Formula; Space group; System; Theory; Result; experimental value
SnPdS; P213; -; PBEsol, harmonic; "top-to-bottom frequency ratio of the lowest-lying gap in the PBEsol phonon spectrum (1 when there is no gap) 1.22; PBEsol zero-point energy 34.0 meV per atom; vibrational entropy at 298 K (PBEsol) 95.4 J/(mol K)"; -
BaIr2Al9; P6/mmm; element: Al; PBEsol, harmonic; "top-to-bottom frequency ratio of the lowest-lying gap in the PBEsol phonon spectrum (1 when there is no gap) 1.68; PBEsol zero-point energy 39.8 meV per atom; vibrational entropy at 298 K (PBEsol) 355 J/(mol K); Al-projected mean phonon frequency from PBEsol 247 1/cm; aluminum mean force constant ⟨F⟩ calculated with PBEsol 117 N/m; PBEsol rms displacement of Al along one axis at 0 K 0.0564 Å"; -
ZnLiSb; F-43m; element: Sb; PBEsol, harmonic; "top-to-bottom frequency ratio of the lowest-lying gap in the PBEsol phonon spectrum (1 when there is no gap) 1.73; PBEsol zero-point energy 32.3 meV per atom; vibrational entropy at 298 K (PBEsol) 105.0 J/(mol K); harmonic C_v(298 K) from PBEsol 69.6 J/(mol K); Sb-projected mean phonon frequency from PBEsol 110 1/cm; PBEsol rms displacement of Sb along one axis at 298 K 0.108 Å"; -
half-Heusler SnNiTi; -; element: Sn; PBEsol, harmonic; "top-to-bottom frequency ratio of the lowest-lying gap in the PBEsol phonon spectrum (1 when there is no gap) 1.21; PBEsol zero-point energy 36.8 meV per atom; vibrational entropy at 298 K (PBEsol) 86.4 J/(mol K); harmonic C_v(298 K) from PBEsol 69.0 J/(mol K); Sn-projected mean phonon frequency from PBEsol 152 1/cm; PBEsol rms displacement of Sn along one axis at 298 K 0.067 Å"; -
CaO; I4/mcm; -; PBEsol, harmonic; "top-to-bottom frequency ratio of the lowest-lying gap in the PBEsol phonon spectrum (1 when there is no gap) 1; PBEsol zero-point energy 54.3 meV per atom; vibrational entropy at 298 K (PBEsol) 41.8 J/(mol K); harmonic C_v(298 K) from PBEsol 41.8 J/(mol K)"; "CaO (Fm-3m): standard entropy 9.5 cal/(mol K) (298 K, heat capacity measurements); CaO (lime, Fm-3m): heat capacity 42.8 J/(mol K) (298 K)"
Pd7Ca4Ge6; Im-3m; element: Pd; PBEsol, harmonic; "top-to-bottom frequency ratio of the lowest-lying gap in the PBEsol phonon spectrum (1 when there is no gap) 1; PBEsol zero-point energy 28.3 meV per atom; vibrational entropy at 298 K (PBEsol) 600 J/(mol K); Pd-projected mean phonon frequency from PBEsol 126 1/cm; palladium mean force constant ⟨F⟩ calculated with PBEsol 115 N/m; PBEsol rms displacement of Pd along one axis at 0 K 0.0385 Å"; -
CdTl2F4; I4/mmm; -; PBEsol, harmonic; "top-to-bottom frequency ratio of the lowest-lying gap in the PBEsol phonon spectrum (1 when there is no gap) 1; PBEsol zero-point energy 30.6 meV per atom; vibrational entropy at 298 K (PBEsol) 263.9 J/(mol K); harmonic C_v(298 K) from PBEsol 163.1 J/(mol K)"; -
ThNCl; P4/nmm; element: Th; PBEsol, harmonic; "top-to-bottom frequency ratio of the lowest-lying gap in the PBEsol phonon spectrum (1 when there is no gap) 1.58; PBEsol zero-point energy 47.3 meV per atom; vibrational entropy at 298 K (PBEsol) 84.6 J/(mol K); harmonic C_v(298 K) from PBEsol 63.9 J/(mol K); Th-projected mean phonon frequency from PBEsol 125 1/cm; PBEsol rms displacement of Th along one axis at 298 K 0.065 Å"; -
K2PtO; P4/mmm; -; PBEsol, harmonic; "top-to-bottom frequency ratio of the lowest-lying gap in the PBEsol phonon spectrum (1 when there is no gap) 1.25; PBEsol zero-point energy 30.3 meV per atom; vibrational entropy at 298 K (PBEsol) 167.6 J/(mol K); harmonic C_v(298 K) from PBEsol 92.0 J/(mol K)"; -
Hf3Zr3N; R3; -; PBEsol, harmonic; "top-to-bottom frequency ratio of the lowest-lying gap in the PBEsol phonon spectrum (1 when there is no gap) 1.12; PBEsol zero-point energy 35.0 meV per atom; vibrational entropy at 298 K (PBEsol) 234.5 J/(mol K); harmonic C_v(298 K) from PBEsol 159.6 J/(mol K)"; -
Al3Pt2; P-3m1; -; PBEsol, harmonic; "top-to-bottom frequency ratio of the lowest-lying gap in the PBEsol phonon spectrum (1 when there is no gap) 1.06; PBEsol zero-point energy 39.0 meV per atom; vibrational entropy at 298 K (PBEsol) 147.0 J/(mol K)"; -
Al5Mo2Li; P4/mmm; -; PBEsol, harmonic; "top-to-bottom frequency ratio of the lowest-lying gap in the PBEsol phonon spectrum (1 when there is no gap) 1.08; PBEsol zero-point energy 52.7 meV per atom; vibrational entropy at 298 K (PBEsol) 169.6 J/(mol K); harmonic C_v(298 K) from PBEsol 168.8 J/(mol K)"; -
Re3Mo3Nb; P-6m2; -; PBEsol, harmonic; "top-to-bottom frequency ratio of the lowest-lying gap in the PBEsol phonon spectrum (1 when there is no gap) 1; PBEsol zero-point energy 29.1 meV per atom; vibrational entropy at 298 K (PBEsol) 238.7 J/(mol K)"; -
MoCoMg2O6; R3; -; PBEsol, harmonic; "top-to-bottom frequency ratio of the lowest-lying gap in the PBEsol phonon spectrum (1 when there is no gap) 1.03; PBEsol zero-point energy 65.8 meV per atom; vibrational entropy at 298 K (PBEsol) 179 J/(mol K)"; -
Ba3TiS5; I4/mcm; element: Ba; PBEsol, harmonic; "top-to-bottom frequency ratio of the lowest-lying gap in the PBEsol phonon spectrum (1 when there is no gap) 1.79; PBEsol zero-point energy 31.2 meV per atom; vibrational entropy at 298 K (PBEsol) 334.8 J/(mol K); Ba-projected mean phonon frequency from PBEsol 81 1/cm; barium mean force constant ⟨F⟩ calculated with PBEsol 63 N/m; PBEsol rms displacement of Ba along one axis at 0 K 0.042 Å"; -
AgNa5Te3; I-4m2; element: Ag; PBEsol, harmonic; "top-to-bottom frequency ratio of the lowest-lying gap in the PBEsol phonon spectrum (1 when there is no gap) 1.09; PBEsol zero-point energy 21.3 meV per atom; vibrational entropy at 298 K (PBEsol) 391.5 J/(mol K); harmonic C_v(298 K) from PBEsol 217.8 J/(mol K); Ag-projected mean phonon frequency from PBEsol 49 1/cm; PBEsol rms displacement of Ag along one axis at 298 K 0.189 Å"; -
rutile-type NiF2; -; -; PBEsol, harmonic; "top-to-bottom frequency ratio of the lowest-lying gap in the PBEsol phonon spectrum (1 when there is no gap) 1; PBEsol zero-point energy 52.4 meV per atom; vibrational entropy at 298 K (PBEsol) 66.3 J/(mol K)"; standard entropy 73.6 J/(mol K) (298 K)
PdCs2I2Br4; I4/mmm; element: Cs; harmonic phonons (PBEsol, with r²SCAN's Born charges); "top-to-bottom frequency ratio of the lowest-lying gap in the PBEsol phonon spectrum (1 when there is no gap) 1.21; PBEsol zero-point energy 15.9 meV per atom; vibrational entropy at 298 K (PBEsol) 479.7 J/(mol K); harmonic C_v(298 K) from PBEsol 219.6 J/(mol K); Cs-projected mean phonon frequency from PBEsol 44 1/cm; PBEsol rms displacement of Cs along one axis at 298 K 0.208 Å"; -
CoPrO3; R-3c; -; PBEsol, harmonic; "top-to-bottom frequency ratio of the lowest-lying gap in the PBEsol phonon spectrum (1 when there is no gap) 1.04; PBEsol zero-point energy 60.4 meV per atom; vibrational entropy at 298 K (PBEsol) 104.5 J/(mol K)"; -